First-principles data

Within r²SCAN, Gd2Ni2Al [Immm] is found to have a cell volume of 189.3 Å³ and a number of formula units Z of 2. MoO2Cl [Cm] was studied in r2SCAN+rVV10, where its cell volume (Z = 4) equals 265.9 Å³ and its volume per atom equals 16.62 Å³. Be4H7Br [Pmn21] was studied in r²SCAN, where its cell volume equals 244.8 Å³ and its number of formula units Z equals 2. Within GGA-PBEsol, Ba2N2F [C2/c] is found to have a cell volume of 382.6 Å³ and a number of formula units Z of 4. PdSb2 (palladium diantimonide) [C2/c] was studied in GGA-PBEsol, where its cell volume equals 294.9 Å³ and its number of atoms in the cell equals 12. Within GGA-PBEsol, In7P5As2 [R3m] is found to have a cell volume (hexagonal axes, 42 atoms) of 1100 Å³. Li2Rh3AgBi3 [P6_3/mcm] was studied in r2SCAN+rVV10, where its cell volume equals 322.9 Å³ and its number of formula units Z equals 2. Ti7C [P-3m1] was studied in r²SCAN, where its cell volume (8 atoms) equals 127.1 Å³. Ca3ZnO4 [I4/mmm] was studied in rigid-ion Morse (force field), where its cell volume (Z = 2) equals 202.6 Å³ and its volume per atom equals 12.66 Å³. Hg6S3Te2Se [P31m] was studied in Stillinger-Weber (force field), where its cell volume equals 338.0 Å³, its number of formula units Z equals 1 and its volume per atom equals 28.16 Å³. Within SCAN, Li2CdSiSe4 [I-42m] is found to have a cell volume (Z = 2) of 380.1 Å³. Within GGA-PBEsol, PbF2 (plumbous fluoride) [P2_12_12_1] is found to have a cell volume of 212.5 Å³ and a number of formula units Z of 4. ZnAg [P-3m1] was studied in r²SCAN, where its cell volume (4 atoms) equals 63.04 Å³. Within r²SCAN, Cd3HgSSe3 [Pm] is found to have a cell volume of 225.1 Å³ and a number of formula units Z of 1. Mg3CdO4 [Pm-3m] was studied in SevenNet-l3i5 (machine-learned potential), where its cell volume equals 87.98 Å³ and its number of formula units Z equals 1. Within r2SCAN0, RbNbF6 (rubidium hexafluoroniobate(V)) [R-3] is found to have a cell volume (hexagonal axes) of 385.2 Å³ and a number of atoms in the cell of 24. ordered Mg0.5Zn0.5O [C2/m] was studied in r²SCAN, where its cell volume equals 152.2 Å³, its number of atoms in the cell equals 16 and its volume per atom equals 9.509 Å³. ZrCu [P4/nmm] was studied in r²SCAN, where its cell volume equals 69.26 Å³ and its number of atoms in the cell equals 4. Within MACE-MPA-0 (machine-learned potential), SnHfSi2O8 [Pmmm] is found to have a cell volume (12 atoms) of 125.9 Å³. C20H16ClNO [P-1] was studied in r2SCAN+rVV10, where its cell volume equals 726.2 Å³ and its number of atoms in the cell equals 78. SmCo2B2 [C2/c] was studied in r²SCAN, where its cell volume equals 241.8 Å³ and its number of formula units Z equals 4. Within HSEsol, AuGaO2 [R-3m] is found to have a cell volume (hexagonal axes) of 140.3 Å³ and a number of atoms in the cell of 12. La2ZnPbO6 [P4/mmm] was studied in MACE-MPA-0+D3(BJ) (machine-learned potential), where its cell volume (Z = 1) equals 138.2 Å³. Within r²SCAN, AuIrSe2 [R-3m] is found to have a cell volume (hexagonal axes) of 267.5 Å³ and a number of formula units Z of 3.